Computed values

Within r2SCAN+U, LiO7P2V in P2_1, No. 4 is found to have a 44 component of the elastic stiffness tensor in Voigt notation of 64.5 GPa, a 55 component of the elastic stiffness tensor in Voigt notation of 40.1 GPa, a 66 component of the elastic stiffness tensor in Voigt notation of 67.4 GPa, a 15 component of the elastic stiffness tensor in Voigt notation of -24.5 GPa, a 25 component of the elastic stiffness tensor in Voigt notation of -23.2 GPa and a 35 component of the elastic stiffness tensor in Voigt notation of -22.4 GPa.
GdO4V2 in C2, No. 5 was studied in r2SCAN+U, where its 11 component of the elastic stiffness tensor in Voigt notation equals 302 GPa, its 12 component of the elastic stiffness tensor in Voigt notation equals 108 GPa, its 13 component of the elastic stiffness tensor in Voigt notation equals 177 GPa, its 22 component of the elastic stiffness tensor in Voigt notation equals 224 GPa, its 23 component of the elastic stiffness tensor in Voigt notation equals 104 GPa and its 33 component of the elastic stiffness tensor in Voigt notation equals 303 GPa.
Within the study of adsorption in HSE06 (starting from r2SCAN's structures), the (0001) surface of V4InGaC2 in P-6m2 is found to have a ΔE_O* (HSE06) of -2.482 eV.
Within r2SCAN meta-GGA, F2Ga2O4Si in Pnma, No. 62 is found to have a B/G of 1.67, a speed of longitudinal sound waves of 7.47 km s⁻¹, a sound velocity v_T (shear mode) of 4.31 km s⁻¹, a v_m of 4.78 km s⁻¹, a Debye temperature θ_D of 654 K and a lower limit of lattice thermal conductivity of 1.9 W/m-K.
Within r2SCAN meta-GGA, BeCO3 in R-3c, No. 167 is found to have a D_calc of 3.21 g/cm3, an E_hull (compound itself excluded from the hull) of 272 meV/atom and an atomisation energy per atom of 5.78 eV atom⁻¹.
the (100) ordered Sr0.5Ca0.5TiO3 surface in I-42m, No. 121 (thickness t = 5.4 Å) was studied in r2SCAN meta-GGA, where its valence band maximum below the vacuum level equals 5.82 eV.
An interstitial hydrogen atom (H(i)) in CaO11P4 in Cmce, No. 64 was studied in HSE06 hybrid DFT, where its (+1/−1) CTL above the VBM equals 4.06 eV and its (+1/−1) CTL below the CBM equals 3.35 eV.
GaSiO3 in P-31m was studied in r2SCAN meta-GGA, where its static ε_r equals 7.8.